DFT results

Mg₂CdHg₄Te₇ in R3m by hybrid DFT (HSE06) => unit-cell volume (hexagonal axes) 1465 Å³, number of atoms in the cell 42
La₆Ge₂Se₃S in C2/m by r²SCAN+rVV10 => volume of the unit cell 688.6 Å³, number of atoms in the cell 24, volume per atom 28.69 Å³
Na₅H₄Cl in Immm by SOGGA => cell volume 318.5 Å³, number of formula units Z 2, volume per atom 15.93 Å³
SrNiCu₂Ga₄ in R3̄m by SevenNet-0 (machine-learned potential) => unit cell volume (hexagonal axes) 413.5 Å³, number of formula units Z 3, volume per atom 17.23 Å³
C₃₀H₃₂N₂ in P1̄ by r²SCAN+rVV10 => unit cell volume 564.5 Å³, number of atoms in the cell 64, volume per atom 8.820 Å³
LiScRuTe in F4̄3m by DFT (r2SCAN) => unit cell volume 284.5 Å³, number of formula units Z 4
VMoC₂ in R3m by r²SCAN+SOC => cell volume V (hexagonal axes, Z = 3) 116.2 Å³
BaPbS2 in R-3m by SevenNet-0 (machine-learned potential) => cell volume V (hexagonal axes, 12 atoms) 364.1 Å³, volume per atom 30.34 Å³
LaRhPdSbAs in P4/nmm by SevenNet-0 (machine-learned potential) => cell volume (Z = 2) 211.8 Å³
MgScNS in P4/mmm by DFT (r2SCAN) => volume of the conventional unit cell 57.37 Å³, number of formula units Z 1
Ta2NbAu2 in I4/mmm by DFT (r2SCAN) => unit cell volume 175.9 Å³, number of atoms in the cell 10, volume per atom 17.59 Å³
Ni₄Cu₂Ag₂In₃Sn in Imm2 by MACE-MPA-0 (machine-learned potential) => cell volume V 429.3 Å³, number of formula units Z 2
Lu₅Co₄Ni₁₅C₆ in P6/mmm by DFT-PBE => cell volume 349.5 Å³, number of atoms in the cell 30
La₅Ir₂In₂ in Cmce by DFT (r2SCAN) => unit cell volume 1066 Å³, number of formula units Z 4, volume per atom 29.62 Å³
CuGa3As2Te2 in P-4m2 by DFT (r2SCAN) => conventional cell volume (Z = 1) 199.7 Å³
NaLuSe2 in R-3m by DFT (r2SCAN) => conventional cell volume (hexagonal axes) 294.2 Å³, number of atoms in the cell 12
TaRuFeIn in F4̄3m by DFT (r2SCAN) => cell volume V (Z = 4) 240.6 Å³
ZnBe₂S₃ in Cmc2₁ by r²SCAN+rVV10 => unit-cell volume (24 atoms) 380.4 Å³, volume per atom 15.85 Å³
C₁₉H₁₄N₂O₄ in P1̄ by r²SCAN+rVV10 => unit cell volume 695.8 Å³, number of atoms in the cell 78
AuHg in P6₃/mmc by DFT-PBE => cell volume (4 atoms) 95.92 Å³
Pd₃Ge in Pm3̄m by DFT (LDA) => unit cell volume (4 atoms) 56.72 Å³
NbMnC in P6̄2m by TM => cell volume 93.15 Å³, number of atoms in the cell 9
W3TiN4 in Pm by PET-MAD-S 1.6 (machine-learned potential) => volume of the conventional unit cell 92.44 Å³, number of atoms in the cell 8, volume per atom 11.55 Å³
Cu₆NBr₃ in Fm3̄m by PET-OMat-S (machine-learned potential) => volume of the conventional unit cell 699.1 Å³, number of formula units Z 4
BaCu2SnS4 in I222 by DFT (r2SCAN) => volume of the conventional unit cell (Z = 2) 389.2 Å³
Zr₃Pd₅ in P4/mmm by DFT (r2SCAN) => unit cell volume (8 atoms) 140.5 Å³
Au₄MnSe₄ in I4̄2m by MACE-MPA-0 (machine-learned potential) => volume of the conventional unit cell (Z = 2) 443.1 Å³, volume per atom 24.62 Å³
NpO₃ in I4/mcm by DFT (r2SCAN) => unit cell volume (16 atoms) 286.9 Å³
Re₃S₂Br₅ in R3 by DFT (r2SCAN) => unit-cell volume (hexagonal axes, Z = 6) 1910 Å³
Na₃AlF₆ in R3 by r²SCAN+rVV10 => unit cell volume (hexagonal axes) 351.0 Å³, number of formula units Z 3, volume per atom 11.70 Å³
Al₅As₃Sb₂ in Imm2 by PET-MAD-S 1.6 (machine-learned potential) => cell volume 508.3 Å³, number of atoms in the cell 20, volume per atom 25.42 Å³
AlInV₂O₈ in C2/m by MACE-MPA-0 (machine-learned potential) => unit cell volume 308.7 Å³, number of atoms in the cell 24, volume per atom 12.86 Å³